We ran DFT-r2SCAN on Sc4SiAsS2 in P2/m and found that its occupation n_4p per As atom is 4.1, its occupied As 4p band centre relative to EF is -3.23 eV, its occupation n_3p per S atom is 4.8 and its occupied S 3p band centre relative to EF is -5.07 eV.

We ran DFT-r2SCAN on Ti3SnH2 in Ama2 and found that its occupation n_3d per Ti atom is 3.0, its occupied Ti 3d band centre relative to EF is -1.63 eV, its occupation n_5s per Sn atom is 1.4, its occupied Sn 5s band centre relative to EF is -8.06 eV, its occupation n_5p per Sn atom is 3.2 and its occupied Sn 5p band centre relative to EF is -2.83 eV.

When Ba3Pd9Sn2 in Immm is calculated with DFT-r2SCAN, the occupation n_5p per Ba atom is 6.0, the occupied Ba 5p band centre relative to EF is -13.70 eV, the occupation n_4d per Pd atom is 9.5, the occupied Pd 4d band centre relative to EF is -2.65 eV, the occupation n_5s per Sn atom is 1.5 and the occupied Sn 5s band centre relative to EF is -7.79 eV.

We ran r2SCAN+rVV10 on antifluorite potassium hexachlororhenate and found that its occupation n_3p per K atom is 6.0, its band center ε_3p − E_VBM of occupied K states is -12.85 eV, its occupation n_5d per Re atom is 5.0, its band center ε_5d − E_VBM of occupied Re states is -3.19 eV, its occupation n_3p per Cl atom is 5.5 and its band center ε_3p − E_VBM of occupied Cl states is -2.97 eV.

We ran DFT-r2SCAN on Mn8Si in Fmm2 and found that its occupation n_3d per Mn atom is 5.7, its occupied Mn 3d band centre relative to EF is -2.85 eV, its occupation n_3p per Si atom is 3.5 and its occupied Si 3p band centre relative to EF is -4.04 eV.

When K2AgGa3F12 in R-3m is calculated with DFT-r2SCAN, the occupation n_4p per Ga atom is 0.6, the band center ε_4p − E_VBM of occupied Ga states is -5.52 eV, the occupation n_2p per F atom is 5.6 and the band center ε_2p − E_VBM of occupied F states is -3.92 eV.

When Ca5ScIn6 in Immm is calculated with DFT-r2SCAN, the occupation n_3d per Sc atom is 1.8, the occupied Sc 3d band centre relative to EF is -1.61 eV, the occupation n_5s per In atom is 1.5, the occupied In 5s band centre relative to EF is -5.42 eV, the occupation n_5p per In atom is 2.7 and the occupied In 5p band centre relative to EF is -1.82 eV.

When ZrTiCuGa in F-43m is calculated with DFT-r2SCAN, the occupation n_4d per Zr atom is 3.3, the occupied Zr 4d band centre relative to EF is -2.26 eV, the occupation n_3d per Ti atom is 2.8, the occupied Ti 3d band centre relative to EF is -1.55 eV, the occupation n_3d per Cu atom is 9.7 and the occupied Cu 3d band centre relative to EF is -3.34 eV.

We ran DFT-r2SCAN on Y2W4Al3C3 i-MAX phase and found that its occupation n_2p per C atom is 3.2 and its occupied C 2p band centre relative to EF is -5.01 eV.

We ran r2SCAN+rVV10 on Cs2Cu2AuI6 in C2/m and found that its occupation n_5p per I atom is 5.4 and its band center ε_5p − E_VBM of occupied I states is -2.60 eV.

We ran DFT-r2SCAN on Cs3Cm(PO4)2 in P-3m1 and found that its occupation n_3p per P atom is 1.1, its band center ε_3p − E_VBM of occupied P states is -5.08 eV, its occupation n_2p per O atom is 5.0 and its band center ε_2p − E_VBM of occupied O states is -2.76 eV.

We ran DFT-r2SCAN on La2YPdPt2Sn3 in Amm2 and found that its occupation n_5p per Sn atom is 2.8 and its occupied Sn 5p band centre relative to EF is -2.92 eV.

When TlCuPaS3 in Cmcm is calculated with DFT-r2SCAN, the occupation n_6s per Tl atom is 1.9, the band center ε_6s − E_VBM of occupied Tl states is -5.68 eV, the occupation n_6p per Tl atom is 0.8, the occupation n_3d per Cu atom is 9.7, the band center ε_3d − E_VBM of occupied Cu states is -3.07 eV and the occupation n_6d per Pa atom is 2.5.

When C15H18ClF2NO in C2 is calculated with r2SCAN+rVV10, the occupation n_2p per C atom is 2.8, the band center ε_2p − E_VBM of occupied C states is -4.80 eV, the occupation n_1s per H atom is 0.7, the band center ε_1s − E_VBM of occupied H states is -5.33 eV, the occupation n_2p per O atom is 4.5 and the band center ε_2p − E_VBM of occupied O states is -3.56 eV.

We ran DFT-r2SCAN on CeIr3Si2 in Imma and found that its occupation n_3p per Si atom is 2.7 and its occupied Si 3p band centre relative to EF is -4.90 eV.

When ErCoSi2 in Cmcm is calculated with DFT-r2SCAN, the occupation n_5d per Er atom is 2.3, the occupied Er 5d band centre relative to EF is -3.03 eV, the occupation n_3d per Co atom is 8.1, the occupied Co 3d band centre relative to EF is -1.79 eV, the occupation n_3p per Si atom is 2.9 and the occupied Si 3p band centre relative to EF is -3.74 eV.

When C11H12N2O2 in P-1 is calculated with r2SCAN+rVV10, the occupation n_2p per N atom is 2.8 and the band center ε_2p − E_VBM of occupied N states is -5.73 eV.

We ran DFT-r2SCAN on Hf2Au in I4/mmm and found that its occupation n_5d per Hf atom is 3.1, its occupied Hf 5d band centre relative to EF is -1.93 eV, its occupation n_5d per Au atom is 9.5 and its occupied Au 5d band centre relative to EF is -5.36 eV.

We ran DFT-r2SCAN on NiAuZn3 in P21/m and found that its occupation n_3d per Ni atom is 9.1, its occupied Ni 3d band centre relative to EF is -1.54 eV, its occupation n_5d per Au atom is 9.8, its occupied Au 5d band centre relative to EF is -5.21 eV, its occupation n_3d per Zn atom is 10 and its occupied Zn 3d band centre relative to EF is -7.71 eV.

We ran DFT-r2SCAN on Ba2Au4Zn3Ge in P-4m2 and found that its occupation n_4s per Ge atom is 1.7, its occupied Ge 4s band centre relative to EF is -8.34 eV, its occupation n_4p per Ge atom is 3.5 and its occupied Ge 4p band centre relative to EF is -2.88 eV.

When Ba2MgAu3 in Fmmm is calculated with DFT-r2SCAN, the occupation n_5p per Ba atom is 6.0, the occupied Ba 5p band centre relative to EF is -14.16 eV, the occupation n_5d per Au atom is 9.8 and the occupied Au 5d band centre relative to EF is -4.61 eV.

When CaCl2-type CaBr2 in Pnnm is calculated with r2SCAN+rVV10, the occupation n_4p per Br atom is 5.8 and the band center ε_4p − E_VBM of occupied Br states is -1.20 eV.

We ran DFT-r2SCAN on VRh2Pt6 in C2/m and found that its occupation n_3d per V atom is 3.7, its occupied V 3d band centre relative to EF is -2.53 eV, its occupation n_4d per Rh atom is 8.2, its occupied Rh 4d band centre relative to EF is -2.82 eV, its occupation n_5d per Pt atom is 8.9 and its occupied Pt 5d band centre relative to EF is -3.78 eV.

When LaNbAsO in P4/nmm is calculated with DFT-r2SCAN, the occupation n_5d per La atom is 1.4, the occupied La 5d band centre relative to EF is -3.78 eV, the occupation n_4f per La atom is 0.2, the occupied La 4f band centre relative to EF is -2.95 eV, the occupation n_4d per Nb atom is 4.2 and the occupied Nb 4d band centre relative to EF is -1.87 eV.